Simulation summary

Crystal & Symmetry & Functional & Result \\
\hline
Cs3Sb2Br3Cl6 & P-3m1 & r2SCAN+rVV10 & Br quadrupolar coupling constant CQ (absolute value) 188 MHz; highest pure quadrupole resonance frequency of bromine 94.1 MHz; principal component of the electric field gradient at the chlorine site 13.6 ×10²¹ V/m²; asymmetry parameter η of the Cl EFG tensor 0.01; Cl quadrupolar coupling constant CQ (absolute value) 26.8 MHz; highest pure quadrupole resonance frequency of chlorine 13.4 MHz \\
WGaCoO₆ & P4₂nm & r2SCAN+U & Ga quadrupolar coupling constant CQ (absolute value) 3.74 MHz; highest pure quadrupole resonance frequency of gallium 2.15 MHz; principal component of the electric field gradient at the tungsten site -10.3 ×10²¹ V/m²; asymmetry parameter η of the W EFG tensor 0.79 \\
In₃Ni₂Ba₂ & C2/m & r2SCAN meta-GGA & Ni quadrupolar coupling constant CQ (absolute value) 8.73 MHz; highest pure quadrupole resonance frequency of nickel 4.57 MHz \\
Pd₂BaSbP & I4/mmm & r2SCAN meta-GGA & Sb quadrupolar coupling constant CQ (absolute value) 214 MHz; highest pure quadrupole resonance frequency of antimony 64.1 MHz; principal component of the electric field gradient at the phosphorus site -5.90 ×10²¹ V/m²; asymmetry parameter η of the P EFG tensor 0.00 \\
BiCa₄S₂ & Cmcm & r2SCAN+rVV10 & S quadrupolar coupling constant CQ (absolute value) 2.90 MHz; highest pure quadrupole resonance frequency of sulfur 1.47 MHz \\
AuBiSrSe₃ & P2₁/m & r2SCAN+rVV10 & Bi quadrupolar coupling constant CQ (absolute value) 140 MHz; highest pure quadrupole resonance frequency of bismuth 23.1 MHz \\
Al₂Zn₂YCa & P3̄m1 & r2SCAN meta-GGA & Al quadrupolar coupling constant CQ (absolute value) 10.6 MHz; highest pure quadrupole resonance frequency of aluminum 3.18 MHz \\
NiPbTl₂F₆ & Pmmn & r2SCAN+U & Ni quadrupolar coupling constant CQ (absolute value) 1.58 MHz; highest pure quadrupole resonance frequency of nickel 0.789 MHz \\
CuAu-ordered GaInSb₂ & - & r2SCAN+rVV10 & Ga quadrupolar coupling constant CQ (absolute value) 3.23 MHz; highest pure quadrupole resonance frequency of gallium 1.62 MHz; principal component of the electric field gradient at the antimony site -4.25 ×10²¹ V/m²; asymmetry parameter η of the Sb EFG tensor 0.73; Sb quadrupolar coupling constant CQ (absolute value) 55.7 MHz; highest pure quadrupole resonance frequency of antimony 15.4 MHz \\
In₂CuZr & P4/mmm & r2SCAN meta-GGA & Cu quadrupolar coupling constant CQ (absolute value) 12.8 MHz; highest pure quadrupole resonance frequency of copper 6.42 MHz; principal component of the electric field gradient at the indium site 15.0 ×10²¹ V/m²; asymmetry parameter η of the In EFG tensor 0.31; In quadrupolar coupling constant CQ (absolute value) 280 MHz; highest pure quadrupole resonance frequency of indium 46.2 MHz \\
Zr₂NiSe₆ & C2/m & r2SCAN+rVV10 & Zr quadrupolar coupling constant CQ (absolute value) 15.9 MHz; highest pure quadrupole resonance frequency of zirconium 4.63 MHz \\
In₂BiLiCl₆ & P2₁/c & r2SCAN+rVV10 & Bi quadrupolar coupling constant CQ (absolute value) 20.1 MHz; highest pure quadrupole resonance frequency of bismuth 3.31 MHz; principal component of the electric field gradient at the indium site -1.40 ×10²¹ V/m²; asymmetry parameter η of the In EFG tensor 0.84; In quadrupolar coupling constant CQ (absolute value) 26.1 MHz; highest pure quadrupole resonance frequency of indium 4.09 MHz \\
KLaGeSe4 & P21 & r2SCAN+rVV10 & La quadrupolar coupling constant CQ (absolute value) 33.8 MHz; highest pure quadrupole resonance frequency of lanthanum 7.09 MHz; principal component of the electric field gradient at the germanium site -2.27 ×10²¹ V/m²; asymmetry parameter η of the Ge EFG tensor 0.61; Ge quadrupolar coupling constant CQ (absolute value) 10.8 MHz; highest pure quadrupole resonance frequency of germanium 1.74 MHz \\
C₁₅H₁₉IN₂O₂S & P1̄ & r2SCAN+rVV10 & I quadrupolar coupling constant CQ (absolute value) 126 MHz; highest pure quadrupole resonance frequency of iodine 35.2 MHz \\
KGeWO5 & C2/c & r2SCAN+U & Ge quadrupolar coupling constant CQ (absolute value) 8.25 MHz; highest pure quadrupole resonance frequency of germanium 1.32 MHz; principal component of the electric field gradient at the tungsten site -20.0 ×10²¹ V/m²; asymmetry parameter η of the W EFG tensor 0.91 \\
Al₂Ca₃Si₃O₁₂ & Ia3̄d & r2SCAN meta-GGA & Al quadrupolar coupling constant CQ (absolute value) 3.47 MHz; highest pure quadrupole resonance frequency of aluminum 1.04 MHz; principal component of the electric field gradient at the silicon site -1.37 ×10²¹ V/m²; asymmetry parameter η of the Si EFG tensor 0.00; principal component of the electric field gradient at the oxygen site 7.12 ×10²¹ V/m²; asymmetry parameter η of the O EFG tensor 0.37 \\
GdLaO₂Cl₂ & P4mm & r2SCAN meta-GGA & Gd quadrupolar coupling constant CQ (absolute value) 444 MHz; highest pure quadrupole resonance frequency of gadolinium 222 MHz; principal component of the electric field gradient at the oxygen site -1.14 ×10²¹ V/m²; asymmetry parameter η of the O EFG tensor 0.78; O quadrupolar coupling constant CQ (absolute value) 0.703 MHz; highest pure quadrupole resonance frequency of oxygen 0.193 MHz \\
LaCoRhP2 & I-4m2 & r2SCAN meta-GGA & Co quadrupolar coupling constant CQ (absolute value) 5.50 MHz; highest pure quadrupole resonance frequency of cobalt 1.18 MHz; principal component of the electric field gradient at the rhodium site 0.86 ×10²¹ V/m²; asymmetry parameter η of the Rh EFG tensor 0.30; principal component of the electric field gradient at the phosphorus site 1.06 ×10²¹ V/m²; asymmetry parameter η of the P EFG tensor 0.45 \\
Rh₅ZrSc₂Si₂ & P4/mbm & r2SCAN meta-GGA & Zr quadrupolar coupling constant CQ (absolute value) 5.41 MHz; highest pure quadrupole resonance frequency of zirconium 1.62 MHz; principal component of the electric field gradient at the silicon site -1.68 ×10²¹ V/m²; asymmetry parameter η of the Si EFG tensor 0.14 \\
SrCaOTe & P4/nmm & r2SCAN meta-GGA & Ca quadrupolar coupling constant CQ (absolute value) 5.76 MHz; highest pure quadrupole resonance frequency of calcium 1.23 MHz; principal component of the electric field gradient at the oxygen site -1.80 ×10²¹ V/m²; asymmetry parameter η of the O EFG tensor 0.00; O quadrupolar coupling constant CQ (absolute value) 1.11 MHz; highest pure quadrupole resonance frequency of oxygen 0.334 MHz \\
C5H9NO & P21/c & r2SCAN+rVV10 & N quadrupolar coupling constant CQ (absolute value) 3.99 MHz; highest pure quadrupole resonance frequency of nitrogen 3.12 MHz \\
Li₆NBr₂Cl & I4/m & r2SCAN meta-GGA & Br quadrupolar coupling constant CQ (absolute value) 34.6 MHz; highest pure quadrupole resonance frequency of bromine 17.3 MHz; principal component of the electric field gradient at the chlorine site -0.067 ×10²¹ V/m²; asymmetry parameter η of the Cl EFG tensor 0.00; Cl quadrupolar coupling constant CQ (absolute value) 0.132 MHz; highest pure quadrupole resonance frequency of chlorine 0.066 MHz \\
Cs2TlScBr6 & R-3 & r2SCAN+rVV10 & Br quadrupolar coupling constant CQ (absolute value) 99.6 MHz; highest pure quadrupole resonance frequency of bromine 49.9 MHz \\
TaLiCs₂Se₄ & Fddd & r2SCAN+rVV10 & Li quadrupolar coupling constant CQ (absolute value) 0.045 MHz; highest pure quadrupole resonance frequency of lithium 0.023 MHz; principal component of the electric field gradient at the tantalum site -6.32 ×10²¹ V/m²; asymmetry parameter η of the Ta EFG tensor 0.46; Ta quadrupolar coupling constant CQ (absolute value) 484 MHz; highest pure quadrupole resonance frequency of tantalum 101 MHz \\
TiLiKS₃ & C2/c & r2SCAN meta-GGA & Li quadrupolar coupling constant CQ (absolute value) 0.036 MHz; highest pure quadrupole resonance frequency of lithium 0.020 MHz; principal component of the electric field gradient at the titanium site -1.32 ×10²¹ V/m²; asymmetry parameter η of the Ti EFG tensor 0.80; Ti quadrupolar coupling constant CQ (absolute value) 7.86 MHz; highest pure quadrupole resonance frequency of titanium 1.57 MHz \\
VPdAu6 & P4/mmm & r2SCAN meta-GGA & Pd quadrupolar coupling constant CQ (absolute value) 36.7 MHz; highest pure quadrupole resonance frequency of palladium 11.0 MHz \\
Rb2MnNp2S6 & C2/m & r2SCAN+rVV10 & Mn quadrupolar coupling constant CQ (absolute value) 9.92 MHz; highest pure quadrupole resonance frequency of manganese 2.63 MHz \\
Cu₂AsO₅ & Cmcm & r2SCAN meta-GGA & As quadrupolar coupling constant CQ (absolute value) 134 MHz; highest pure quadrupole resonance frequency of arsenic 67.2 MHz \\
OsHg₂NaO₄ & I4̄m2 & r2SCAN+rVV10 & O quadrupolar coupling constant CQ (absolute value) 4.22 MHz; highest pure quadrupole resonance frequency of oxygen 1.14 MHz \\
Mg3Ni2AuIn3 & P-62m & r2SCAN meta-GGA & Ni quadrupolar coupling constant CQ (absolute value) 6.55 MHz; highest pure quadrupole resonance frequency of nickel 3.27 MHz; principal component of the electric field gradient at the indium site -4.25 ×10²¹ V/m²; asymmetry parameter η of the In EFG tensor 0.84; In quadrupolar coupling constant CQ (absolute value) 79.3 MHz; highest pure quadrupole resonance frequency of indium 12.4 MHz \\
W₂InRbO₈ & P3̄m1 & r2SCAN meta-GGA & In quadrupolar coupling constant CQ (absolute value) 37.1 MHz; highest pure quadrupole resonance frequency of indium 6.18 MHz; principal component of the electric field gradient at the tungsten site 3.82 ×10²¹ V/m²; asymmetry parameter η of the W EFG tensor 0.00 \\
BiKP₄O₁₂ & P2₁ & r2SCAN meta-GGA & Bi quadrupolar coupling constant CQ (absolute value) 48.6 MHz; highest pure quadrupole resonance frequency of bismuth 7.86 MHz \\